Computed values

When RbNaHg2I6 (No. 146) is calculated with r2SCAN+rVV10, the size of the Na NMR quadrupolar coupling CQ is 0.470 MHz and the position of the highest-frequency peak in the sodium NQR spectrum is 0.235 MHz.

We ran r2SCAN+rVV10 on C19H11NO2RuS (P-1) and found that its size of the Ru NMR quadrupolar coupling CQ is 198 MHz, its position of the highest-frequency peak in the ruthenium NQR spectrum is 59.3 MHz, its EFG tensor eigenvalue Vzz for S is 15.9 ×10²¹ V/m², its quadrupole asymmetry parameter for sulfur is 0.68, its size of the S NMR quadrupolar coupling CQ is 26.7 MHz and its position of the highest-frequency peak in the sulfur NQR spectrum is 14.3 MHz.

We ran DFT (r2SCAN) on HfNi6Ga (No. 123) and found that its size of the Ga NMR quadrupolar coupling CQ is 0.846 MHz and its position of the highest-frequency peak in the gallium NQR spectrum is 0.423 MHz.

When Sr2Pd3CuGe4 (No. 115) is calculated with DFT (r2SCAN), the size of the Cu NMR quadrupolar coupling CQ is 5.46 MHz and the position of the highest-frequency peak in the copper NQR spectrum is 2.73 MHz.